{"formula": "ZnSiO3 ilmenite", "xc": "SevenNet-0 (machine-learned potential)", "unit-cell volume (hexagonal axes) [Å³]": 280.8, "number of atoms in the cell": 30}